DFT results

compound & space group & method & remark & result & measured \\
\hline
Al0.5625Ga0.4375N/Al0.4375Ga0.5625N on Al0.4375Ga0.5625N(0001) & - & HSE06 + SOC & this method failed a lab check: barrier for holes & E$_v$(Al$_{0.5625}$Ga$_{0.4375}$N) - E$_v$(Al$_{0.4375}$Ga$_{0.5625}$N) -0.068 eV & - \\
Y$_2$O$_2$(CN$_2$) & #164 & DFT-r2SCAN & - & mean on-site interatomic force constant (IFC) for Y 243 N/m; mean on-site interatomic force constant (IFC) for C 871 N/m; mean on-site interatomic force constant (IFC) for O 194 N/m; mean on-site interatomic force constant (IFC) for N 490 N/m & - \\
K$_2$PuI$_4$Cl$_2$ & #12 & r²SCAN+U & - & average K Bader charge 0.89 e; average Pu Bader charge 2.00 e; average I Bader charge -0.60 e; average Cl Bader charge -0.69 e & - \\
C15 PrMg$_2$(111)/orthorhombic AlGaN$_2$(010) [wurtzite (10-10)] interface & - & r²SCAN+rVV10 with HSE06 band edges & this method failed a lab check: a barrier's change between two metals on one substrate; 4f levels left out & φ$_{Bn}$ 1.51 eV; φ$_{Bp}$ 2.88 eV & - \\
Sr$_5$YIn$_6$ & #71 & DFT-r2SCAN & - & theoretical band gap 0.0 eV & - \\
c-BN & - & vdW-DF-cx & - & TO phonon frequency at Γ 1034 1/cm & zone-centre TO phonon = 1054.7 cm⁻¹ (cubic, zinc blende, 298 K, Raman scattering) \\
amorphous Al60B40 oxide & - & r²SCAN+rVV10 & a learned potential made the glass & density ρ 2.67 g/cm³ & - \\
Ba$_3$CaRu$_2$O$_9$ & #164 & DFT-r2SCAN & - & average Ba Bader charge 1.60 e; average Ca Bader charge 1.56 e; average Ru Bader charge 2.09 e; average O Bader charge -1.17 e & - \\